Crystal; Space group; Functional; Remark; Total spin moment [μB/formula unit]
SrMnF5; P212121; PBE+U; another spin order may be lower; 4.00
Co2Al3Te8; P-3m1, no. 164; r²SCAN+rVV10; -; 0.00
BaLaFeRuO6; I-4, no. 82; PBEsol; another spin order may be lower; 4.35
FeRu5Sn6; C2/m, no. 12; r²SCAN+rVV10; another spin order may be lower; 5.73
La2Ni11Sn6; R-3m, no. 166; r2SCAN; -; 0.00
LaHfO2N (lanthanum hafnium oxynitride); Ima2, no. 46; r2SCAN; -; 0.00
YAg3PdO4; P1, no. 1; r2SCAN; -; 0.00
Na10Ni7Al12O36; C2/m, no. 12; HSE06; the magnetic order is undecided; 2.00
KSc3O4; R-3m, no. 166; r2SCAN; -; 0.00
CoPd; P21/m; PBEsol; another spin order may be lower; 2.19
Fe5Ir7; Cmmm, no. 65; AM05; not the ground state; 11.69
PtCoSi; P3m1; vdW-DF2; -; 0.47
Mn5B2Sn; I4/mcm; PBEsol; another spin order may be lower; 7.67
Si2CrMo2N5; R3m, no. 160; HSE06; not the ground state; 2.61
Rh2Ir5Sn6Po2; P-3m1; r2SCAN; -; 0.00
Ni2H; R-3m, no. 166; r2SCAN; the magnetic order is undecided; 0.34
AcZrNbO6; P-31c, no. 163; r2SCAN; -; 0.00
LuCd2In; P4/mmm, no. 123; PBEsol; -; 0.00
TiCoAgAl; P4mm, no. 99; LAK; another spin order may be lower; 1.44
Ag2CrBr6; R-3, no. 148; HSE06; another spin order may be lower; 2.00
EuBiSb; Cmcm, no. 63; r²SCAN+rVV10; -; 0.00
Na2MnO2; P-1, no. 2; r2SCAN; -; 0.00
LiURuO6; P-31c, no. 163; r²SCAN+U; -; 0.00
FeMoO4F; C2/c, no. 15; r²SCAN+U; -; 0.00
Mn2FeNi; P4mm, no. 99; PBEsol; "doubtful; other calculations of this phase find no net moment"; 2.08
cubic lead zirconate; -; r²SCAN+rVV10; -; 0.00
Hg3GaAsSCl4; P63mc, no. 186; r²SCAN+rVV10; -; 0.00
L21 Co2MnSi; -; PBEsol; -; 5.0
CaMn4Au3O12; Im-3, no. 204; r²SCAN+U; -; 15.0
Sm2Se2S; Cmcm; r²SCAN+rVV10; 4f moments left out; 0.00
TiTa3; R3m, no. 160; r2SCAN; -; 0.00
Ti2W8Fe5; P42/mnm, no. 136; r2SCAN; -; 0.00